Calculations on intermetallic MgIrPdAl (F-43m, No. 216) with r2SCAN yield a colour CIELAB (L*) of 80, a colour CIELAB (a*) of 1, a colour CIELAB (b*) of 9 and a colour CIELAB (C*) of 9.
Calculations on beta-barium tetraborate with r2SCAN yield an electron mass (along c) of 1.6 m_e, an electron mass (along b) of 1.7 m_e and an electron mass (along a) of 3.2 m_e.
Calculations on the (111) surface plane of nickel bismuth sulfide Ni3Bi2S2 (C2/m, No. 12) (top layer a half layer of Ni, then S) with r2SCAN yield a surface energy of 0.58 J/m2.
With r2SCAN, we obtain for the barium magnesium boride BaMg30B42 (P3, No. 143) a formation energy of -0.14 eV/atom.
Calculations on the lanthanum vanadium nitride La3V2N6 (I4/mmm, No. 139) with r2SCAN (remark: without LO-TO splitting) yield a highest zone-center phonon frequency of 742 cm-1.
With r2SCAN, we obtain for the (001) surface plane of Pr(HF)(BF4)2F (P21/m, No. 11) (top layer 2 F (out of HF3), then B, F, F, HF (out of HF3) and F) a surface energy of 0.50 J/m2.
Calculations on intermetallic Zr3Ti2Co4 (C2/m, No. 12) with r2SCAN yield a calculated band gap of 0.00 eV.
Calculations on Ti8CN4 (P-4m2, No. 115) with r2SCAN yield a states at the Fermi level per eV per atom of its element (Ti 3d) of 0.83, a states at the Fermi level per eV per atom of its element (C 2p) of 0.17 and a states at the Fermi level per eV per atom of its element (N 2p) of 0.068.
With r2SCAN, we obtain for CdZn2(PO4)2 (P-1, No. 2) an electron density of states mass of 0.44 m_e, an effective density of conduction states at 300 K of 7.4e+18 per cm³, a distance to the next conduction band of 3.09 eV, a hole mass of 1.8 m_e, a hole density of states mass of 3.0 m_e and an effective density of valence states at 300 K of 1.3e+20 per cm³.
With r2SCAN+rVV10 with HSE06 band edges, we obtain for the hydrogen interstitial (H(i)) in CaAg2SiSe4 (I222, No. 23) (in the growth that favours it most) a formation energy with Fermi level in mid gap of 0.68 eV.
With r2SCAN, we obtain for Cu3SbSe4 (Pmn21, No. 31) a mean Bader charge (Cu) of 0.44 e, a mean Bader charge (Sb) of 1.03 e and a mean Bader charge (Se) of -0.59 e.
Calculations on Sc4GeS2 (Cmcm) with r2SCAN yield a states at the Fermi level per eV per atom of its element (Sc 3d) of 0.97, a states at the Fermi level per eV per atom of its element (Ge 4s) of 0.005, a states at the Fermi level per eV per atom of its element (Ge 4p) of 0.098 and a states at the Fermi level per eV per atom of its element (S 3p) of 0.055.
Calculations on the nickel silver oxide Ni3AgO (Pm-3m, No. 221) with r2SCAN yield a shear modulus of 59.1 GPa, a Young's modulus of 158 GPa, a Poisson ratio of 0.33, a density of 8.78 g/cm³, a hydrostatic bulk modulus of 156 GPa and a universal anisotropy index of 0.04.
Calculations on intermetallic WNi5Rh2 (C2/m, No. 12) with r2SCAN yield a states at the Fermi level of 0.94 per eV per atom.
Calculations on intermetallic HfTiAg2 (P4mm, No. 99) with r2SCAN yield an electrons per atom (filled shells, Hf 5d) of 3.2, a band centre from the Fermi level (filled shells, Hf 5d) of -1.78 eV, an electrons per atom (filled shells, Ti 3d) of 2.9, a band centre from the Fermi level (filled shells, Ti 3d) of -1.29 eV, an electrons per atom (filled shells, Ag 4d) of 9.7 and a band centre from the Fermi level (filled shells, Ag 4d) of -5.39 eV.
Calculations on nickel monoaluminide (NiAl) (C2/m, No. 12) with r2SCAN yield an elastic constant (C11) of 328 GPa, an elastic constant (C12) of 106 GPa, an elastic constant (C13) of 88.7 GPa, an elastic constant (C22) of 221 GPa, an elastic constant (C23) of 163 GPa and an elastic constant (C33) of 258 GPa.
With r2SCAN, we obtain for BaCuIn4 (Pmma) a reflectance (450 nm) of 70 %, a reflectance (550 nm) of 69 %, a reflectance (633 nm) of 67 % and a reflectance (650 nm) of 66 %.
With HSE06, we obtain for Ni2Mn3W(PO4)6 (P1) a sizes of the largest moments within atomic spheres (Mn) of 4.16 μB and a sizes of the largest moments within atomic spheres (Ni) of 1.76 μB.
With r2SCAN+rVV10, we obtain for Cs2PbBrCl3 (I4mm, No. 107) a mean electron effective mass of 0.40 m_e.
Calculations on delafossite CuAlO2 (R-3m) with PBE0 yield a calculated band gap of 4.26 eV.
With r2SCAN, we obtain for Mn3CoRu2As3 (Amm2) a site moments (Co) of -0.08 μB and a site moments (Ru) of 0.15 μB.
With r2SCAN+D4, we obtain for the (10-1) surface plane of bis(pentafluorophenyl) telluride (C12TeF10) (P21, No. 4) a surface ionization energy of 5.78 eV.
Calculations on intermetallic NbRu2 (Immm, No. 71) with PBEsol yield a density of 11.05 g/cm³, a mean distance to the nearest neighbour of 2.687 Å, a lattice constant a of 2.768 Å, a lattice constant b of 3.794 Å, a lattice constant c of 8.444 Å and a mean distance from the Ru site to its 12 nearest neighbours of 2.750 Å.
With r2SCAN, we obtain for HfSiGe2O8 (Cmm2) a density of 6.827 g/cm³, a mean distance to the nearest neighbour of 1.848 Å, a lattice constant a of 6.239 Å, a lattice constant b of 6.390 Å, a lattice constant c of 5.855 Å and a mean distance from the Si site to its 6 nearest neighbours of 1.816 Å.